First-principles data

[r²SCAN+rVV10 with HSE06 band edges] Ta2Sb2S7 (Imm2, orthorhombic), Ta vacancy (V_Ta), site 2a at 0 0 0, in the growth that favours it most (remark: further charges may be stable): midgap formation energy = 1.33 eV
[r²SCAN with HSE06 band edges] beta-Si3N4 (P63/m), As on Si's site, in the growth that favours it most (remark: further charges may be stable): midgap formation energy = 4.10 eV
[r²SCAN with HSE06 band edges] tetragonal scheelite BiVO4 (I41/a), interstitial O, in the growth that favours it most: midgap formation energy = 2.53 eV
[r²SCAN with HSE06 band edges] BaTa2O6 (P-31m), interstitial O, in the growth that favours it most (remark: further charges may be stable): midgap formation energy = 1.26 eV
[r²SCAN with HSE06 band edges] Zn4O(AsO4)2 (P21/c), interstitial H, in the growth that favours it most: midgap formation energy = -0.15 eV
[r²SCAN+rVV10 with HSE06 band edges] magnesium mercury cadmium telluride (MgHg2CdTe4) (I-42m, tetragonal), Te vacancy (V_Te), in the growth that favours it most: midgap formation energy = 1.71 eV
[r²SCAN+rVV10 with HSE06 band edges] strontium aluminum phosphide (Sr3AlP3) (Cmce, orthorhombic), O atom occupying a P lattice site (O_P), site 8f at 0 0.21 0.4, in the growth that favours it most (remark: further charges may be stable): midgap formation energy = 0.66 eV
[r²SCAN with HSE06 band edges] InAlN2 (Pmc21), interstitial N, in equilibrium with the phases into which the crystal would decompose (remark: further charges may be stable): midgap formation energy = 2.96 eV
[r²SCAN+rVV10 with HSE06 band edges] CdCu2GeTe2Se2 (Fmm2, orthorhombic), Ge vacancy (V_Ge), in the growth that favours it most: midgap formation energy = 2.66 eV
[r²SCAN+rVV10 with HSE06 band edges] scandium indium selenide (ScInSe2) (R3m, rhombohedral), Mg atom occupying a Sc lattice site (Mg_Sc), in the growth that favours it most: midgap formation energy = 0.06 eV
[r²SCAN with HSE06 band edges] Ruddlesden–Popper Zr2Ba3O7, Ba vacancy (V_Ba), site 4e at 0 0 0.19, in the growth that favours it most: midgap formation energy = 0.96 eV
[r²SCAN with HSE06 band edges] MgHgSi2P4 (I-4), Hg vacancy, in the growth that favours it most (remark: further charges may be stable): midgap formation energy = 1.72 eV
[r²SCAN with HSE06 band edges] hafnium niobium oxide (HfNb3O6) (R-3, rhombohedral), O vacancy (V_O), site 18f at 0.02 0.2 0.67, in the growth that favours it most (remark: further charges may be stable): midgap formation energy = 1.94 eV
[r²SCAN with HSE06 band edges] silver molybdenum oxide (Ag6Mo10O33) (P-1, triclinic), N atom occupying an O lattice site (N_O), site 2i at 0.19 0.18 0.52, in equilibrium with the phases into which the crystal would decompose: midgap formation energy = 3.72 eV
[r²SCAN+rVV10 with HSE06 band edges] BaTe2 (barium ditelluride) (I4/mcm, tetragonal), N atom occupying a Te lattice site (N_Te), in the growth that favours it most: midgap formation energy = 4.10 eV
[r²SCAN with HSE06 band edges] Na8GeAs4 (Fd-3m, cubic), O atom occupying an As lattice site (O_As), in the growth that favours it most: midgap formation energy = 1.12 eV
[r²SCAN with HSE06 band edges] Ruddlesden-Popper Zn2K3F7, Zn vacancy (V_Zn), in the growth that favours it most (remark: further charges may be stable): midgap formation energy = -1.37 eV
[r²SCAN+rVV10 with HSE06 band edges] In8As7P (F-43m, cubic), Fe atom occupying an In lattice site (Fe_In), site 16e at 0.62 0.62 0.62, in the growth that favours it most: midgap formation energy = 1.75 eV
[r²SCAN with HSE06 band edges] monoclinic Cu2SiS3, S self-interstitial (S_i), in the growth that favours it most (remark: further charges may be stable): midgap formation energy = 3.10 eV
[r²SCAN with HSE06 band edges] Cu2SiSe3 (Cc, monoclinic), N atom occupying a Se lattice site (N_Se), site 4a at 0.39 0.08 0.14, in the growth that favours it most: midgap formation energy = 1.85 eV
[r²SCAN with HSE06 band edges] brookite TiO2 (Pbca), Ti vacancy, in the growth that favours it most: midgap formation energy = 3.86 eV
[r²SCAN+rVV10 with HSE06 band edges] potassium aluminum phosphide (K3AlP2) (P-1, triclinic), Ni atom occupying an Al lattice site (Ni_Al), site 2i at 0.35 0.22 0.57, in the growth that favours it most (remark: further charges may be stable): midgap formation energy = 0.97 eV
[r²SCAN with HSE06 band edges] magnesium mercury sulfide (Mg2HgS3) (Fdd2, orthorhombic), Hg vacancy (V_Hg), in the growth that favours it most (remark: further charges may be stable): midgap formation energy = 2.12 eV
[r²SCAN with HSE06 band edges] magnesium zinc oxide (Mg3ZnO4) (Pm-3m, cubic), Al atom occupying a Mg lattice site (Al_Mg), in the growth that favours it most: midgap formation energy = 0.38 eV
[r²SCAN with HSE06 band edges] Bi2Si2O7 (C2/m, monoclinic), F atom occupying an O lattice site (F_O), site 8j at 0.25 0.15 0.25, in the growth that favours it most (remark: further charges may be stable): midgap formation energy = -0.07 eV
[r²SCAN+rVV10 with HSE06 band edges] Hg3ZnS4 (P-43m), Hg vacancy, in the growth that favours it most (remark: further charges may be stable): midgap formation energy = 1.77 eV
[r²SCAN+rVV10 with HSE06 band edges] TiS3 (P21/m), O on S's site, site 2e at 0.74 0.25 0.45, in the growth that favours it most: midgap formation energy = 1.28 eV
[r²SCAN with HSE06 band edges] Ag3NSeO3 (R3c), C on O's site, in equilibrium with the phases into which the crystal would decompose: midgap formation energy = 3.97 eV
[r²SCAN with HSE06 band edges] GaAlN2 (P3m1), Al on Ga's site, in the growth that favours it most: midgap formation energy = -0.10 eV
[r²SCAN with HSE06 band edges] zinc tungsten nitride (ZnWN2) (P6_3/mmc, hexagonal), Re atom occupying a W lattice site (Re_W), in equilibrium with the phases into which the crystal would decompose (remark: further charges may be stable): midgap formation energy = 2.31 eV
[r²SCAN+rVV10 with HSE06 band edges] Al4Sb3As (P-43m), C on Sb's site, in the growth that favours it most: midgap formation energy = 1.35 eV
[r²SCAN with HSE06 band edges] RbLiMoO4 (Cc), F on O's site, site 4a at 0.24 0.21 0.57, in the growth that favours it most: midgap formation energy = 0.92 eV